r2SCAN+D3(BJ) run on ScBr3 (R-3, No. 148), nanosheet, 3-layer slab finished: cleavage energy = 0.20 J m-2